DFT results

Crystal, Symmetry, Theory, Result
Ti2Ge, "P6_3/mmc, hexagonal", DFT (r2SCAN), volume of the conventional unit cell (6 atoms) 93.84 Å³
EuRh2, Fd-3m, MACE-MPA-0 (machine-learned potential), volume of the conventional unit cell 449.0 Å³; number of atoms in the cell 24
Lu2Cu(SO4)2(TeO3)2, "P-1, triclinic", r2SCAN+rVV10, volume of the conventional unit cell 287.3 Å³; number of formula units Z 1; volume per atom 13.68 Å³
InSc3N2As2, "P3m1, trigonal", DFT-PBEsol, volume of the conventional unit cell 160.1 Å³; number of formula units Z 1
OsZn8Ge7As12P4, "P1, triclinic", DFT (r2SCAN), volume of the conventional unit cell (Z = 1) 695.4 Å³; volume per atom 21.73 Å³
BaCaP2O6, "P312, trigonal", r2SCAN+rVV10, volume of the conventional unit cell 159.0 Å³; number of atoms in the cell 10
Cu3In2GaTe6, "C2, monoclinic", hybrid DFT (HSE06), volume of the conventional unit cell (48 atoms) 1421 Å³
Sr2As2O2Se3, C2/m, hybrid DFT (HSE06), volume of the conventional unit cell 401.9 Å³; number of formula units Z 2
PbNiC2O6, R-3m, DFT (r2SCAN), "volume of the conventional unit cell (hexagonal axes, Z = 3) 344.2 Å³"
VO2, "Fm-3m, cubic", SCAN+rVV10, volume of the conventional unit cell (12 atoms) 104.1 Å³; volume per atom 8.674 Å³
ScNbO4, "C2/m, monoclinic", DFT-PBEsol, volume of the conventional unit cell (Z = 4) 325.7 Å³
AcNbO4, "I4_1/a, tetragonal", DFT (r2SCAN), volume of the conventional unit cell 367.2 Å³; number of atoms in the cell 24